Computed values

[r²SCAN] RbAu (Pm-3m): unit cell volume = 68.68 Å³, number of atoms in the cell = 2
[r²SCAN] orthorhombic Al3Co4LuY4 (Pmc21): unit cell volume = 465.1 Å³, number of formula units Z = 2
[LDA] tetragonal CaNiSi (P4/nmm): unit cell volume (6 atoms) = 104.6 Å³
[r2SCAN+rVV10] orthorhombic ruthenium trioxide (RuO3) (P21212): unit cell volume (64 atoms) = 775.0 Å³
[SCAN+rVV10] rock salt aluminum nitride: unit cell volume (Z = 4) = 65.18 Å³, volume per atom = 8.148 Å³
[WC] monoclinic BiFO3S (P21/m): unit cell volume (12 atoms) = 210.1 Å³
[r²SCAN] trigonal Cd2Hg4S3Se3 (P3m1): unit cell volume = 331.8 Å³, number of atoms in the cell = 12
[r²SCAN] MoCu (P21/m): unit cell volume = 54.39 Å³, number of atoms in the cell = 4